Computed values

1. Ba2Ga6O11 in Pnnm, interstitial Ba: r²SCAN with HSE06 band edges (remark: further charges may be stable) number of unpaired electrons in the +2 charge state 0.00, number of unpaired electrons in the +1 charge state 1